DFT results

cubic Cu$_{3}$Zn$_{3}$Te$_{2}$O$_{12}$ (I2$_{1}$3, #199) by r2SCAN -> VB1–VB2 splitting in the spin channel of the VBM 0.00 eV
triclinic CaAgF$_{5}$ (P-1, #2) by r2SCAN -> VB1–VB2 splitting in the spin channel of the VBM 0.25 eV
monoclinic CaCrO$_{2}$Br (C2/m, #12) by r2SCAN+U -> VB1–VB2 splitting in the spin channel of the VBM 0.15 eV
Na3MnIn3O8 (R-3m) by r2SCAN+U -> VB1–VB2 splitting in the spin channel of the VBM 0.00 eV
monoclinic KGeWO$_{5}$ (C2/c, #15) by r2SCAN+U -> VB1–VB2 splitting in the spin channel of the VBM 0.00 eV
Cs2MoBrCl5 (I4mm) by r2SCAN+U+rVV10 -> VB1–VB2 splitting in the spin channel of the VBM 0.00 eV
RbAg2VCl8 (P-1) by r2SCAN+rVV10 -> VB1–VB2 splitting in the spin channel of the VBM 0.01 eV
monoclinic C$_{4}$H$_{4}$CoN$_{2}$O$_{6}$V$_{2}$ (C2/c, #15) by r2SCAN+rVV10 -> VB1–VB2 splitting in the spin channel of the VBM 0.06 eV
monoclinic Tl$_{2}$ReBr$_{4}$Cl$_{2}$ (C2/m, #12) by r2SCAN+rVV10 -> VB1–VB2 splitting in the spin channel of the VBM 0.00 eV
orthorhombic RbNb$_{3}$VCl$_{11}$ (Pnma, #62) by r2SCAN+U -> VB1–VB2 splitting in the spin channel of the VBM 0.00 eV
Ba2PrRuO6 (C2/m) by r2SCAN -> VB1–VB2 splitting in the spin channel of the VBM 0.15 eV
monoclinic Mn$_{2}$P$_{2}$S$_{7}$ (C2, #5) by r2SCAN -> VB1–VB2 splitting in the spin channel of the VBM 0.09 eV